DFT results

1. Y6N3SeS2 (C2/m, #12): r²SCAN bulk modulus 122 GPa
2. RhAlO3 (P6_3/mmc, #194): r²SCAN bulk modulus 246 GPa
3. CuMn2 (C2/m, #12): r²SCAN bulk modulus 84 GPa
4. MnZrLuB6 (Pbam, #55): r²SCAN bulk modulus 236 GPa